Computed values

[r2SCAN with HSE06 band edges] Sr2ZnN2 (I4/mmm), Zn vacancy, in the growth that favours it most: formation energy (E_F = E_g/2) = 1.19 eV
[GGA-PBEsol] orthorhombic Ti₃SiGe₄ (Amm2), keeping the Sn₃SiGe₄ lattice: min. optical phonon freq. at Γ (imag. as negative) = -103.7 cm⁻¹
[G0W0+BSE] ScAl2F9 (P-3m1): exciton binding energy (lowest direct state) = 3.222 eV, lowest bright exciton energy = 10.19 eV
[r2SCAN+U] trigonal iron rhodium oxide (FeRh₂O₆) (P3̄1m): C11 = 318 GPa, C12 = 166 GPa, C13 = 142 GPa, C33 = 218 GPa, C44 = 97.8 GPa, C15 = -25.5 GPa
[GGA-PBEsol] orthorhombic intermetallic Ru₅Al₂In (Cmmm), keeping the Ni₅Al₂In lattice: density of states N(E) averaged over approximately E_F ± 0.2 eV = 1.015 states/eV per atom
[PET-OMat-S+D3(BJ) (machine-learned potential)] rhombohedral tin zinc selenide (SnZnSe₂) (R3m), P = 4 GPa: min. optical phonon freq. at Γ (imag. as negative) = 37.47 cm⁻¹
[optB88-vdW] cubic intermetallic Ru₇Co (Fm3̄m), +0.8% (001) biaxial strain: density of states N(E) averaged over approximately E_F ± 0.2 eV = 1.078 states/eV per atom
[r2SCAN+U] BiMnPaO6 (P312): average net Bader charge per Bi atom = 1.99 e, average net Bader charge per Mn atom = 2.00 e, average net Bader charge per Pa atom = 3.00 e, average net Bader charge per O atom = -1.16 e
[r²SCAN] BaIr2Ga2 (I4/mmm): Bader volume averaged over Ba sites = 24.1 Å3, Bader volume averaged over Ir sites = 23.1 Å3, Bader volume averaged over Ga sites = 16.2 Å3
[SOGGA] rhombohedral sodium zinc phosphide (Na₄ZnP₂) (R3̄m): CBM effective mass = 0.20 mₑ
[r²SCAN] monoclinic lanthanum indium oxide (La₃InO₃) (C2/m), (010) surface, outermost layer La₃InO₃, subsurface La₃InO₃: surface energy σ = 0.89 J/m²
[r2SCAN+rVV10] ZrNbMoS5 (P3m1): formation enthalpy = -1.21 eV atom⁻¹